Calculated properties

Task: estimate the GGA-PBEsol result for HKSe (R3m).
Answer: unit cell volume (hexagonal axes) 220.7 Å³ and number of formula units Z 3

Q: What does GGA-PBE give for CoDy2Tl8 (P4/mmm)?
A: The unit cell volume is 283.1 Å³, the number of formula units Z is 1 and the volume per atom is 25.74 Å³.

Q: What does r²SCAN give for Sr2Pd6GaSi (C2/m)?
A: The conventional cell volume (Z = 2) is 408.6 Å³.

Task: estimate the HSE06 result for NiIr7 (I4/mmm).
Answer: unit cell volume (16 atoms) 218.1 Å³ and volume per atom 13.63 Å³

Task: estimate the SevenNet-l3i5 (machine-learned potential) result for AsO4Y (P2_1/c).
Answer: volume of the unit cell (Z = 2) 136.5 Å³ and volume per atom 11.37 Å³

Q: What does SevenNet-l3i5 (machine-learned potential) give for PtRh2W3 (P3m1)?
A: The volume of the unit cell (6 atoms) is 92.84 Å³.

Q: What does GGA-PBEsol give for GeN4Sc2Zn (I-42m)?
A: The volume of the conventional unit cell (Z = 2) is 205.2 Å³.

Q: What does r²SCAN give for HfNaNbO6Sr (F-43m)?
A: The volume of the conventional unit cell (40 atoms) is 524.0 Å³.

Q: What does r²SCAN+rVV10 give for β-BrNZr?
A: The volume of the unit cell (hexagonal axes) is 337.0 Å³ and the number of formula units Z is 6.

Task: estimate the r²SCAN result for H2NaO4P (P2_1/c).
Answer: unit cell volume 664.3 Å³ and number of atoms in the cell 64

Q: What does r²SCAN give for ZrOs2 (P63/mmc)?
A: The unit cell volume (12 atoms) is 200.9 Å³.

Task: estimate the GGA-PBEsol result for Al3PtTi2 (Cmmm).
Answer: cell volume V (Z = 2) 181.8 Å³